First-principles data

When Ag3BO3-II in R-3c is calculated with r²SCAN, the magnetic moment is 0.00 μB per formula unit. When MnCu5 in Cmmm is calculated with r²SCAN+rVV10, the magnetic moment is 4.19 μB per formula unit.